Computed values

Formula, Symmetry, Case, Theory, Remark, Surface ionization energy [eV]
AgCSO3F3, R-3, "(10-11) surface, ending in F over O (out of AgO), F, C (out of CF), S, O, F (out of CF), O, Ag (out of AgO) and F, from the bulk band edges", r2SCAN+rVV10, -, 8.32
olivine Cd2GeO4, -, (1 0 0) face, r²SCAN, -, 6.16
Ta3O6N, "Cm, no. 8", "(0 1 0) face, Ta3O6N termination above Ta3O6N, from the bulk band edges", r²SCAN, -, 7.01
Nd4PdO7, "P-1, no. 2", "(3 -1 0) face, O termination above O, Nd3Pd2O5 (out of Nd6Pd2O10), Nd, O and O, from the bulk band edges", r²SCAN, 4f levels left out, 4.62
AcSBr, "R-3m, no. 166", (0001) face, r²SCAN, -, 6.45
cubic K2SnBr6, -, "(1 1 0) face, half a layer of Br termination above K2SnBr2, from the bulk band edges", HSE06, -, 7.45
ordered Mg0.75Zn0.25O, "Cmmm, no. 65", "(2 0 1) face, Mg3ZnO4 termination above Mg3ZnO4, from the bulk band edges", r²SCAN, -, 5.32
LiSrSb, "Pnma, no. 62", (2 1 0) face, r2SCAN+rVV10, -, 4.02
K4OBr2, "I4/mmm, no. 139", "(1 1 0) face, half a layer of K termination above K2OBr2, from the bulk band edges", r2SCAN+rVV10, -, 1.82
cubic Na3SbSe4, I-43m, (110) surface, r²SCAN, -, 4.74
LiScO2, "R-3m, no. 166", (0001) face, r²SCAN, -, 4.47
B2AsP, "I-42d, no. 122", "(1 1 0) face, B2AsP termination above B2AsP, from the bulk band edges", HSE06, -, 5.72
Cs2ZnSnTe4, "I-42m, no. 121", "(1 0 0) face, thickness t = 13.5 Å", PBEsol, -, 5.08
spodumene (LiAlSi2O6), -, "(1 1 -1) face, Li termination above O, from the bulk band edges", r²SCAN, -, 8.09
ZnRhF6, "R-3, no. 148", "(01-12) face, F termination above 2 F, from the bulk band edges", HSE06, -, 10.34
ordered Ba0.75Ca0.25O, "Amm2, no. 38", "(1 0 0) face, Ba2O2 termination above BaCaO2, from the bulk band edges", r²SCAN, -, 2.71